Simulation summary

Ta6MoN7 (P-62m) by r2SCAN meta-GGA => unit cell volume 473.8 Å³, number of atoms in the cell 42
MgCu2-type YFe2 by PBE+D3 => unit-cell volume 368.4 Å³, number of formula units Z 8
In5Al2P4As3 (R3m) by HISS => unit-cell volume (hexagonal axes) 1042 Å³, number of atoms in the cell 42
CsCuS (Cmcm) by r²SCAN+rVV10 => cell volume V 367.1 Å³, number of atoms in the cell 12
CrNbCN (R3m) by DFT (PBEsol) => unit cell volume (hexagonal axes, 12 atoms) 116.6 Å³
CuAgCdSnS2Se2 (P1) by r2SCAN meta-GGA => conventional cell volume (8 atoms) 195.3 Å³, volume per atom 24.41 Å³
Y2ScInN4 (R3m) by SevenNet-l3i5 (machine-learned potential) => unit cell volume (hexagonal axes) 325.8 Å³, number of formula units Z 3
WRu (R3) by DFT (PBEsol) => unit cell volume (hexagonal axes) 354.8 Å³, number of formula units Z 12
BaIrGe (P4/nmm) by SOGGA (remark: doubtful: it relaxed to a cell whose proportions differ from the given one's by over 8%) => unit cell volume (Z = 2) 157.8 Å³, volume per atom 26.30 Å³
RbNaIrF6 (P312) by DFT (PBEsol) => volume of the unit cell (Z = 1) 166.4 Å³, volume per atom 18.48 Å³
Cu3Ag (Pmm2) by HSE06 hybrid DFT => volume of the unit cell 54.30 Å³, number of formula units Z 1
NiCu6In (P-6m2) by DFT (PBEsol) => unit cell volume (Z = 1) 98.78 Å³
YGe (P21/m) by r²SCAN+SOC => unit cell volume 90.91 Å³, number of formula units Z 2
Ge3C (R3m) by DFT (PBE) => unit cell volume (hexagonal axes, 12 atoms) 214.5 Å³, volume per atom 17.88 Å³
chromium gallium carbide (P63/mmc) by MS2 => volume of the unit cell 93.92 Å³, number of atoms in the cell 8, volume per atom 11.74 Å³
NaCdPb2 (P4/mmm) by r2SCAN meta-GGA => unit cell volume (Z = 1) 107.6 Å³, volume per atom 26.89 Å³
WTe2 (Pmn21) by r²SCAN+rVV10 => unit cell volume (12 atoms) 315.8 Å³
IrPt2NiAl4 (Pmm2) by DFT (PBEsol) => unit-cell volume 108.1 Å³, number of atoms in the cell 8, volume per atom 13.51 Å³
Li5InF8 (I-4m2) by HISS => volume of the unit cell 263.5 Å³, number of atoms in the cell 28
dicalcium germanide (Pnma) by HSE06 hybrid DFT => cell volume V 337.2 Å³, number of formula units Z 4
Mo2SSe3 (P3m1) by GFN1-xTB (tight binding) (remark: doubtful: it relaxed to a cell whose proportions differ from the given one's by over 8%) => volume of the conventional unit cell 117.6 Å³, number of formula units Z 1, volume per atom 19.60 Å³
In4ClI3 (P3m1) by PBE+D3(BJ) => conventional cell volume (8 atoms) 295.6 Å³, volume per atom 36.94 Å³
LaAlGe3O9 (R-3) by r2SCAN meta-GGA => unit cell volume (hexagonal axes) 950.9 Å³, number of atoms in the cell 84
Bi5SbTe9 (Cm) by rev-vdW-DF2 => volume of the unit cell (Z = 2) 1040 Å³